{"formula": "K₇NaO₄", "sg": "P4̄3m", "xc": "PBEsol", "remark": "doubtful: the cell and its end members may not have kept one structure", "ΔH_mix relative to Na₂O (Fm3̄m) and K₂O (Fm3̄m) [meV per atom]": 23.70}